yttrium orthoaluminate [R-3c] / r2SCAN meta-GGA / wavenumber of the most intense infrared band: 463 cm-1 / infrared intensity IIR of the strongest IR-active phonon: 1893 km/mol / IR intensity summed over all modes: 4335 km/mol / highest polar LO phonon frequency: 790 cm-1
YZnPO [R-3m] / r2SCAN meta-GGA / wavenumber of the most intense infrared band: 294 cm-1 / infrared intensity IIR of the strongest IR-active phonon: 984 km/mol / IR intensity summed over all modes: 3273 km/mol / highest polar LO phonon frequency: 578 cm-1
CuAuSeS3 [P21/m] / r2SCAN meta-GGA / wavenumber of the most intense infrared band: 334 cm-1 / infrared intensity IIR of the strongest IR-active phonon: 54.7 km/mol / IR intensity summed over all modes: 218 km/mol / highest polar LO phonon frequency: 443 cm-1
matlockite-type barium fluorochloride [P4/nmm] / r2SCAN meta-GGA / wavenumber of the most intense infrared band: 206 cm-1 / infrared intensity IIR of the strongest IR-active phonon: 243 km/mol / IR intensity summed over all modes: 587 km/mol / highest polar LO phonon frequency: 337 cm-1
Na3GaS3 [P2_1/c] / r2SCAN meta-GGA / wavenumber of the most intense infrared band: 370 cm-1 / infrared intensity IIR of the strongest IR-active phonon: 300 km/mol / IR intensity summed over all modes: 1721 km/mol / highest polar LO phonon frequency: 410 cm-1
MgHgTe2 [I-42d] / r2SCAN+rVV10 and r2SCAN / wavenumber of the most intense infrared band: 249 cm-1 / infrared intensity IIR of the strongest IR-active phonon: 408 km/mol / IR intensity summed over all modes: 805 km/mol / highest polar LO phonon frequency: 269 cm-1
CdI2-type cobalt dioxide / r2SCAN+U+rVV10 and HSE06 / wavenumber of the most intense infrared band: 602 cm-1 / infrared intensity IIR of the strongest IR-active phonon: 2186 km/mol / IR intensity summed over all modes: 2238 km/mol / highest polar LO phonon frequency: 732 cm-1
SbO2F [Cc] / r2SCAN meta-GGA / wavenumber of the most intense infrared band: 825 cm-1 / infrared intensity IIR of the strongest IR-active phonon: 546 km/mol / IR intensity summed over all modes: 2433 km/mol / highest polar LO phonon frequency: 919 cm-1
scheelite scandium vanadate / r2SCAN meta-GGA / wavenumber of the most intense infrared band: 717 cm-1 / infrared intensity IIR of the strongest IR-active phonon: 3477 km/mol / IR intensity summed over all modes: 8144 km/mol / highest polar LO phonon frequency: 914 cm-1
ScNbO4 [I41/a] / r2SCAN meta-GGA / wavenumber of the most intense infrared band: 610 cm-1 / infrared intensity IIR of the strongest IR-active phonon: 2819 km/mol / IR intensity summed over all modes: 7943 km/mol / highest polar LO phonon frequency: 831 cm-1
zircon-type ScAsO4 [I41/amd] / r2SCAN meta-GGA / wavenumber of the most intense infrared band: 787 cm-1 / infrared intensity IIR of the strongest IR-active phonon: 1840 km/mol / IR intensity summed over all modes: 5032 km/mol / highest polar LO phonon frequency: 951 cm-1
nickel orthotellurate [R3] / r2SCAN+U and HSE06 / wavenumber of the most intense infrared band: 446 cm-1 / infrared intensity IIR of the strongest IR-active phonon: 1513 km/mol / IR intensity summed over all modes: 5597 km/mol / highest polar LO phonon frequency: 707 cm-1